CaLa2Se3 (Immm) by r2SCAN+rVV10 → density of electronic states at ε_F 0.44 per eV per atom
Cu5Au5Al2 (C2/m) by r2SCAN → density of electronic states at ε_F 0.30 per eV per atom